First-principles data

YBi3V4O16 (C222) by r²SCAN → largest component of the Pockels tensor 2.03 pm/V, maximum electro-optic figure of merit n³r 19.7 pm/V, largest electro-optic n³r normalised to the permittivity along the field 0.50 pm/V
Cu4InSn (F-43m) by r²SCAN → density of states N(E) averaged over approximately EF ± 0.2 eV 0.230 states/eV per atom, ħω_p (directional average) 6.322 eV, orientation-averaged ρλ product 13.20 10⁻¹⁶ Ω m²